First-principles data

Q: What does r2SCAN meta-GGA give for orthorhombic Au6Mg5Pt (#71)?
A: The unit cell volume is 409.4 Å³ and the number of atoms in the cell is 24.

Task: estimate the DFT (PBE) result for orthorhombic GeSi (#44).
Answer: unit-cell volume 265.1 Å³ and number of formula units Z 6

Task: estimate the PET-OMAD-S (machine-learned potential) result for orthorhombic In4STe3 (#65).
Answer: volume of the unit cell 935.0 Å³ and number of formula units Z 4

Q: What does DFT-LDA give for orthorhombic ordered In0.5Al0.5P (#26)?
A: The volume of the conventional unit cell (8 atoms) is 180.0 Å³.

Q: What does vdW-DF-cx give for monoclinic NbSe3 (#11)?
A: The unit-cell volume (8 atoms) is 167.0 Å³.

Task: estimate the r2SCAN+D3(BJ)-ATM+SOC result for Cu2SbPS8 (C2).
Answer: volume of the conventional unit cell 598.3 Å³ and number of atoms in the cell 24

Task: estimate the r2SCANh result for cubic Mg15NiS16 (#229).
Answer: unit cell volume (Z = 2) 1110 Å³

Q: What does PET-MAD-S 1.6 (machine-learned potential) give for CdSnAsSb (I212121)?
A: The unit cell volume (16 atoms) is 503.8 Å³ and the volume per atom is 31.49 Å³.